Calculated properties

Crystal & Symmetry & System & Method & Remark & Result \\
\hline
Bi6TiO8(PO4)2 & C2 & holes & HSE06 + SOC & - & Seebeck coefficient at 600 K (doping 1e+18 per cm³) 798 μV/K; Seebeck coefficient at 600 K (doping 1e+19 per cm³) 599 μV/K; Seebeck coefficient at 600 K (doping 1e+20 per cm³) 401 μV/K; Seebeck coefficient at 600 K (doping 1e+21 per cm³) 204 μV/K \\
La$_3$NiAl$_3$Ge$_2$ & P-62m & - & r2SCAN & - & mean Bader charge (La) 1.34 e; mean Bader charge (Ni) -1.48 e; mean Bader charge (Al) 0.25 e; mean Bader charge (Ge) -1.65 e \\
Hf$_5$TaFe$_6$ & Cmmm & - & r²SCAN + SOC & - & magnetic anisotropy constant 2.29 MJ/m³; magnetic anisotropy energy 0.43 meV per magnetic atom \\
La3Pd2Sn7 & Cmmm & - & r2SCAN & - & interband ε2 (3 eV) 15; interband ε2 (5 eV) 7.6 \\
BaCaMo$_2$O$_8$ & I-4 & - & HSE06 & doubtful & mean electron effective mass 2.76 electron masses \\
KSmF$_4$(101) surface & Pnma & terminated by F over a half layer of F, K, a half layer of F and Sm & r2SCAN & - & outer atoms move out from slab middle (F) -0.17 Å \\
VCuZn$_6$ & P4/mmm & - & PBEsol & - & lowest optical phonon at the zone centre (negative if imaginary) 96.15 cm⁻¹ \\
PbIBr & Pnma & - & r²SCAN+rVV10 with HSE06 band edges & - & n type limit below conduction band 0.84 eV \\
La$_4$Pt$_2$Au$_3$ & P-3m1 & - & r2SCAN & - & colour CIELAB (L*) 75; colour CIELAB (a*) 3; colour CIELAB (b*) 8; colour CIELAB (C*) 8 \\
Na2GaAs2 & C2/m & - & r2SCAN & - & mean Bader basin volume (Na) 10.5 Å³; mean Bader basin volume (Ga) 18.6 Å³; mean Bader basin volume (As) 38.4 Å³ \\
zinc metaborate & C2/c & - & r2SCAN & - & isochoric specific heat at 298 K 0.633 J/(g K) \\
CeNiPb & F-43m & - & r2SCAN & - & density 9.73 g/cm³; energy above competing phases 3 meV/atom; cohesive energy 4.32 eV/atom \\
TiGa$_3$ & I4/mmm & - & r2SCAN & - & absorption of a small sphere in water (400 to 700 nm) 8.5 μm²/μm³; absorption of a small sphere in water (700 to 1350 nm) 3.6 μm²/μm³ \\
K$_2$ZnO$_2$(010) surface & Ibam & - & r2SCAN & - & surface energy 0.4 J/m² \\
SrCu$_5$Al$_7$(001) surface & Imm2 & - & r2SCAN & - & surface energy 1.3 J/m² \\
TaWN$_2$ & P-6m2 & - & PBEsol & - & volume 10 Å³ per atom \\
MnHgCl2 & C2/m & +2.4% biaxial strain in the (010) plane, other dimensions held & r2SCAN & - & highest zone-centre vibration of the computed cell 258.3 cm⁻¹; largest spin moment on one atom 4.565 μB \\
SrCoC & P2$_1$/c & - & r2SCAN & - & mean Bader basin volume (Sr) 18.6 Å³; mean Bader basin volume (Co) 15.2 Å³; mean Bader basin volume (C) 14.2 Å³ \\
Ba$_2$Mg$_2$P$_3$ & C2/m & temperature: 300 K & r²SCAN+rVV10 & - & frequency below which heat is carried (50%) 42 cm-1; frequency below which heat is carried (90%) 159 cm-1 \\
NaNiO2 & Pmmn & (100) surface, 11.2 Å film & PBEsol+DMFT & - & largest lasting moment of a d shell in the paramagnet 1.860 μB; largest instantaneous moment of a d shell 1.901 μB \\
BaAgAu$_2$ & R-3m & - & r2SCAN & - & bulk modulus 55 GPa \\
TiC/BeTe (110) contact & - & - & r²SCAN with HSE06 band edges & this method failed a lab check: a barrier's change between two contacts on one III–V crystal; this method failed a lab check: a barrier's change between two nitrides or other such compounds on Si or Ge & electron barrier 1.25 eV; hole barrier 1.16 eV \\
ordered inverse spinel magnesium gallate & P4$_1$22 & nitrogen-on-oxygen substitution (NO), crystallographic site 8d, x/a = 0.26, y/b = 0.49, z/c = 0.99 & r²SCAN with HSE06 band edges & - & transition level above valence band (+1/0) 1.28 eV; transition level below conduction band (+1/0) 3.47 eV; transition level above valence band (0/-1) 2.57 eV; transition level below conduction band (0/-1) 2.18 eV \\
tetragonal spinel cobalt manganite & - & - & r2SCAN & - & Curie Weiss temperature -501 K \\